First-principles data

LiGeSbTe3 [P3m1] by QSGW → Eg^dir (QSGW) 1.24 eV
beta-calcium metasilicate [P-1, no. 2] by QSGW → Eg^dir (QSGW) 9.83 eV